According to r2SCAN+rVV10, magnesium aluminate (110) [Fd3̄m]/strontium zirconate (001) [Pnma] has a work of interfacial separation of 2.85 J m⁻², a shortest nearest-neighbour distance across the interface of 1.82 angstrom and an interface dipole (ID) of 0.58 eV.